DFT results

We ran r2SCAN+rVV10 with HSE06 band edges on Fd-3m MgAl2O4(110) on Pnma LaLuO3(100) and found that its valence band step from LaLuO3 to MgAl2O4 is -0.54 eV and its conduction band step from LaLuO3 to MgAl2O4 is 0.17 eV.
When holes in Zn4Si2O7(OH)2·H2O (Imm2) is calculated with HSE06 + SOC, the S at carrier concentration 1e+18 cm⁻³ and T = 900 K is 842 μV/K, the S at carrier concentration 1e+19 cm⁻³ and T = 900 K is 644 μV/K, the S at carrier concentration 1e+20 cm⁻³ and T = 900 K is 445 μV/K and the S at carrier concentration 1e+21 cm⁻³ and T = 900 K is 246 μV/K.
When Na2PbI4 (Cmmm) is calculated with GW (G0W0@r2SCAN), the calculated maximum gap around the Fermi energy is 4.227 eV and the calculated E_LUMO − E_HOMO is 4.227 eV.
We ran DFT-LDA on Bi12Rh3Fe (R-3) and found that its shear modulus is 35 GPa and its modulus of elasticity in tension is 92 GPa.
When Rb2Se2O7 (C2/c) is calculated with r2SCAN shifted to the HSE06 gap, the static refractive index n(0) is 1.63, the electronic part of the relative permittivity (εel) is 2.66, the real part of the complex refractive index at 589 nm is 1.65, the static electronic birefringence is 0.013, the birefringence at 589 nm is 0.013 and the Abbe number Vd is 49.
When In2TeS4 (C2/m) is calculated with r2SCAN+D3(BJ), the calculated Eg^dir is 1.430 eV.
When YbCaPBr (R3m) is calculated with r2SCAN+rVV10, the unscreened intraband plasma energy is 0.71 eV, the smallest eigenvalue of the unscreened plasma frequency tensor is 0.62 eV, the energy of the lowest plasmon mode is 8.60 eV, the absorptance averaged over the solar spectrum in the opaque limit is 79 %, the fraction of daylight transmitted by a 10-nm-thick film is 75 % and the hyperbolic bandwidth is 0.00 eV.
When RbScF3 (R-3m) is calculated with r2SCAN meta-GGA, the cell volume per atom is 16.1 Å³/atom.